Computed values

compound & space group & method & remark & result & measured \\
\hline
CdV2O6 & C2/m & r2SCAN & - & E_above_hull 0.0 meV/atom; cohesive energy per atom 5.35 eV/atom; crystallographic density Dx 4.20 g/cm3 & density 4280 kg/m³ \\
Zr3Ir in contact with GaAs(001) & - & r²SCAN with HSE06 band edges & this method failed its lab check & Schottky barrier Φn 0.26 eV; Schottky barrier Φp 0.97 eV & - \\
ReAlSn & I4mm & PET-OMat-S (machine-learned potential) & - & lowest Γ-point phonon frequency excluding acoustic modes (imaginary reported as negative) 145.3 1/cm; directionally averaged lattice thermal conductivity κL at 300 K 15.87 W m⁻¹ K⁻¹; κph(300 K) perpendicular to the c axis 16.05 W m⁻¹ K⁻¹; lattice thermal conductivity κL along c at 300 K 15.52 W m⁻¹ K⁻¹; mean phonon thermal conductivity κph at 300 K, excluding phonon-isotope scattering 16.46 W m⁻¹ K⁻¹ & - \\
CrNi2Ir & P4/mmm & r2SCAN & - & density of electronic states at εF 1.00 per eV per atom & - \\